First-principles data

r2SCAN meta-GGA predicts that MgZn2O3 (P-3m1, #164) has a cell volume of 57.61 Å³, a number of formula units Z of 1 and a volume per atom of 9.602 Å³.
DFT (PBEsol) predicts that BaCa2InO4F (I4/mcm, #140) has a volume of the conventional unit cell (Z = 4) of 520.2 Å³.
WC predicts that CaY3 (P-6m2, #187) has a unit cell volume (Z = 1) of 131.6 Å³.
r2SCAN meta-GGA predicts that Hf4Zr3N (P6_3/m, #176) has a unit cell volume (48 atoms) of 967.2 Å³.
DFT (PBE) gives Tb3Ni3Ge4 (I-43d) a cell volume (Z = 4) of 748.8 Å³ and a volume per atom of 18.72 Å³.
r2SCAN meta-GGA gives BaNiO3 (R-3m) a cell volume V (hexagonal axes) of 967.5 Å³, a number of formula units Z of 15 and a volume per atom of 12.90 Å³.
r2SCAN meta-GGA predicts that CdSc2O4 (Fd-3m, #227) has a unit cell volume of 728.6 Å³ and a number of atoms in the cell of 56.
DFT-LDA gives PbGeCO (P3m1, #156) a unit cell volume of 61.79 Å³ and a number of atoms in the cell of 4.
PET-OMAD-S (machine-learned potential) gives AgCuAl2Se4 (Pmm2, #25) a conventional cell volume of 180.8 Å³ and a number of formula units Z of 1.
PBE+D3(BJ) predicts that WSSe (P3m1) has a unit cell volume (Z = 4) of 223.2 Å³.
r2SCAN+D4 predicts that LaGa3Al4 (P4/mmm, #123) has a cell volume V (8 atoms) of 156.7 Å³.
r2SCAN+rVV10 gives TlSbSe2 (Fd-3m) a cell volume V of 1784 Å³ and a number of formula units Z of 16.
DFT (PBEsol) gives Mg3OSe2 (Immm, #71) a unit cell volume (Z = 2) of 198.0 Å³.
r2SCAN meta-GGA gives Sc2Co3Si (P6_3/mmc, #194) a unit cell volume (12 atoms) of 159.4 Å³ and a volume per atom of 13.29 Å³.
DFT (PBEsol) gives LiTaCoAl (F-43m, #216) a unit-cell volume (Z = 4) of 203.8 Å³ and a volume per atom of 12.73 Å³.
PET-OMATPES (a learned potential that was trained on r2SCAN), at its own relaxed structure and not DFT's predicts that L12 LaPd3 has a unit cell volume of 74.24 Å³ and a number of formula units Z of 1.